Simulation summary

tetragonal Cu1 Hf1 Si2 [P4/nmm, #129], neutral missing Hf atom, under hafnium-rich conditions by r²SCAN => defect formation energy 4.49 eV
monoclinic Na1 Nb2 P1 S10 [C2/c, #15] by r2SCAN+rVV10 shifted to the HSE06 gap => n<sub>∞</sub> 2.49, optical dielectric constant 6.18, 589 nm refractive index 2.67, long-wavelength birefringence 0.263, birefringence at 589 nm 0.403, threshold energy for direct absorption of 1 per micrometer 2.56 eV
cubic Ca1 F6 Ti1 [Fm-3m, #225], (001) slab, d<sub>slab</sub> = 8.2 Å by SOGGA => surface electron affinity 4.49 eV
HfSiO4 [I41/amd], interstitial H next to interstitial H by PBE0 => E(0/2+) - E<sub>VBM</sub> 4.24 eV, E(2−/0) - E<sub>VBM</sub> 5.90 eV
Bi<sub>2</sub>Te<sub>0.733</sub>Se<sub>2.267</sub> [R-3m, #166], chemically disordered alloy by HSE => theoretical band gap bowing parameter 0.47 eV
Co3Cu5 [P4/mmm] by r²SCAN (remark: the magnetic order is undecided) => max. atomic moment 1.92 μ_B, magnetization 0.69 T, absolute spin polarisation at the Fermi level 37 %, energy change from FM to the most stable non-FM ordering 0.0 meV per magnetic atom
tetragonal O6 Sc2 W1 [P4<sub>2</sub>/mnm, #136], F substitutional on O, 4f site at (0.29, 0.29, 0) by r2SCAN with HSE06 band edges (remark: further charges may be stable) => emission FWHM at 300 K for hole capture in charge state 0 0.67 eV
triclinic Cs3 Ga3 O16 V4 [P-1, #2] by r²SCAN => conduction-band effective mass 5.10 mₑ
orthorhombic Ba2 Hf1 S3 Se1 [Immm, #71] by r2SCAN+rVV10 shifted to the HSE06 gap => n<sub>∞</sub> 2.52, optical dielectric constant 6.37, 589 nm refractive index 2.74, long-wavelength birefringence 0.073, birefringence at 589 nm 0.093, threshold energy for direct absorption of 1 per micrometer 1.71 eV
tetragonal Mg1 Pt6 Sb1 [P4/mmm, #123] by r²SCAN (remark: metallic, and in good metals electrons carry most of the heat) => bulk-to-shear modulus ratio 2.97, longitudinal elastic wave velocity (v<sub>l</sub>) 4.24 km s⁻¹, v<sub>t</sub> 2.04 km s⁻¹, Debye velocity 2.30 km s⁻¹, Debye temperature (Θ<sub>D</sub>) 272 K, minimum lattice thermal conductivity κ<sub>min</sub> 0.74 W m⁻¹ K⁻¹
monoclinic C<sub>2</sub>H<sub>5</sub>CuO<sub>4</sub>P [P2<sub>1</sub>/c, #14] by r2SCAN+rVV10 => average spin moment per Cu atom including induced moments 1 μ_B
monoclinic Cr1 O7 Rb1 V2 [P2/c, #13] by r2SCAN+U => bulk modulus 70 GPa
monoclinic H6 K1 Na5 [C2/m, #12] by r²SCAN => electric field gradient V<sub>zz</sub> at K 0.35 ×10²¹ V/m², EFG asymmetry parameter η at the K site 0.97, modulus of the potassium nuclear quadrupole coupling e²Qq/h 0.509 MHz, position of the highest-frequency peak in the potassium NQR spectrum 0.292 MHz
triclinic C<sub>22</sub>H<sub>36</sub>CuN<sub>6</sub>O<sub>12</sub> [P-1, #2] by r2SCAN+rVV10 => minimum H–O interatomic distance 0.98 Å, minimum N–H interatomic distance 1.06 Å, minimum H–C interatomic distance 1.09 Å, minimum C–O interatomic distance 1.23 Å, minimum N–C interatomic distance 1.33 Å, minimum N–Cu interatomic distance 1.97 Å
trigonal Bi1 Mg1 O6 Pa1 [P312, #149] by r²SCAN => mean atomic volume 13.1 Å³/atom
TiCr2Mn [F-43m], neutral Mn-on-Cr antisite (next to 4 Cr and 4 Mn), 32-atom cell by AM05 => density of states N(E) averaged over approximately E<sub>F</sub> ± 0.4 eV 0.718 states/eV per atom
monoclinic Cu2 Pd2 Sc1 [C2/m, #12] by r²SCAN => real part of the dielectric function at 633 nm 1.8, imaginary part of the dielectric function at 633 nm 17
Sc2MgZr2 [P-3m1] by r²SCAN => Sc 3d projected DOS at the Fermi level (states/eV per Sc atom) 0.74, Zr 4d projected DOS at the Fermi level (states/eV per Zr atom) 0.81
tetragonal Ga3 Ge1 Ir4 [P4/mmm, #123] by GGA-PBEsol (remark: without LO-TO splitting) => ω<sub>max</sub>(Γ) 259 cm-1
rhombohedral B2 Ba1 Mn1 O6 [R-3, #148] by r2SCAN+U => AFM–PM transition temperature T<sub>N</sub> 27 K, mean-field ordering temperature 43 K, Θ<sub>CW</sub> 41 K, total magnon bandwidth W<sub>mag</sub> 11 meV, maximum spin wave speed c<sub>max</sub> 0.70 km s⁻¹, spin-wave velocity along the slowest direction 0.20 km s⁻¹
K2InH5 [P4/mmm] by vdW-DF3-opt1 => frequency of the lowest Γ-point optical mode (negative values denote imaginary frequencies) 69.33 cm-1
Si2(CN2)N2 [Aea2], Co on Si's site, in equilibrium with the phases into which the crystal would decompose by r2SCAN with HSE06 band edges (remark: further charges may be stable) => formation energy ΔE<sub>f</sub> with the Fermi level at the center of the bandgap 1.47 eV
cubic La1 Pt4 Sn1 [F-43m, #216] by r²SCAN => 5d-projected electron count per La site in the occupied bands 2.2, normalized first moment of the occupied La 5d projected density of states about E<sub>F</sub> -3.70 eV, 4f-projected electron count per La site in the occupied bands 0.3, normalized first moment of the occupied La 4f projected density of states about E<sub>F</sub> -2.20 eV, 5d-projected electron count per Pt site in the occupied bands 8.9, normalized first moment of the occupied Pt 5d projected density of states about E<sub>F</sub> -3.38 eV
triclinic Fe16 Mn7 O32 [P-1, #2] by r2SCAN+U => formation energy per atom -1.76 eV per atom
P4/nmm LaOF(001) on Fm-3m Au(100) by r2SCAN+rVV10 (remark: an idealized interface; this method failed its lab check) => relaxed-ion inverse interface capacitance 1.0 m²/F, added EOT (electronic + ionic response) 0.4 Å
SrIrSn3 [I4mm], 119Sn Mössbauer spectrum by r²SCAN => average isomer shift relative to CaSnO<sub>3</sub> or SnO<sub>2</sub> 2.07 mm/s
tetragonal Br2 Cl2 Mg1 Tl2 [I4/mmm, #139] by PET-MAD-S 1.6 (machine-learned potential) => bulk modulus 25 GPa
hexagonal Kr [P6<sub>3</sub>/mmc, #194] by rVV10 => conduction-band effective mass 0.43 mₑ [experiment: Kr (solid, Fm-3m): electron mass 0.5 m_e (from Wannier series of methyl iodide impurity, impurity absorption spectra)]
tetragonal Nb2 Pt1 Rh1 [I4/mmm, #139] by r²SCAN => reflectance (λ = 450 nm) 58 %, reflectance (λ = 550 nm) 64 %, reflectance (λ = 633 nm) 63 %, reflectance (λ = 650 nm) 63 %
Zr3Sn2S5Se5 [P3m1] by r2SCAN+D3(BJ) => frequency of the lowest Γ-point optical mode (negative values denote imaginary frequencies) 14.04 cm-1
orthorhombic Ga1 Ni2 Sc6 [Immm, #71] by r²SCAN => mean atomic volume 19.6 Å³/atom
tetragonal As2 Ba1 Bi1 Pd4 [P4/mmm, #123] by r²SCAN => small-sphere absorption in water over the 400–700 nm range 28 μm²/μm³, small-sphere absorption in water over the 700–1350 nm range 6.5 μm²/μm³